crystal	space group	system	theory	remark	result
Ag<sub>2</sub>ScInO<sub>4</sub>	#164	n-type carriers	HSE06 + spin-orbit coupling	-	S at carrier concentration 1e+18 cm⁻³ and T = 900 K -523 μV K⁻¹; S at carrier concentration 1e+19 cm⁻³ and T = 900 K -327 μV K⁻¹; S at carrier concentration 1e+20 cm⁻³ and T = 900 K -146 μV K⁻¹
Cs2Li2GeO4	P-1	holes	r²SCAN + spin-orbit coupling	The holes are so heavy that they may hop rather than move in bands, which the calculation assumes	S at carrier concentration 1e+18 cm⁻³ and T = 900 K 819 μV K⁻¹; S at carrier concentration 1e+19 cm⁻³ and T = 900 K 621 μV K⁻¹; S at carrier concentration 1e+20 cm⁻³ and T = 900 K 423 μV K⁻¹; S at carrier concentration 1e+21 cm⁻³ and T = 900 K 226 μV K⁻¹
CaAl<sub>2</sub>As<sub>2</sub>O<sub>7</sub>	#155	valence-band holes	r²SCAN + spin-orbit coupling	The holes are so heavy that they may hop rather than move in bands, which the calculation assumes	S at carrier concentration 1e+18 cm⁻³ and T = 900 K 889 μV K⁻¹; S at carrier concentration 1e+19 cm⁻³ and T = 900 K 691 μV K⁻¹; S at carrier concentration 1e+20 cm⁻³ and T = 900 K 492 μV K⁻¹; S at carrier concentration 1e+21 cm⁻³ and T = 900 K 292 μV K⁻¹
Pd<sub>5</sub>InAs	#123	n-type carriers	r²SCAN + spin-orbit coupling	The undoped crystal's own electrons and holes change the coefficient by 10 μV/K or more up to 10²¹ per cm³ at 300 K, up to 10²¹ at 600 K and up to 10²¹ at 900 K, and the second set's often at heavier doping and lower temperature too. Those values hang on the overlap, and on giving electrons and holes the same relaxation time. r2SCAN can close a real gap	S at carrier concentration 1e+18 cm⁻³ and T = 900 K 0 μV K⁻¹; S at carrier concentration 1e+19 cm⁻³ and T = 900 K 0 μV K⁻¹; S at carrier concentration 1e+20 cm⁻³ and T = 900 K -1 μV K⁻¹; S at carrier concentration 1e+21 cm⁻³ and T = 900 K -11 μV K⁻¹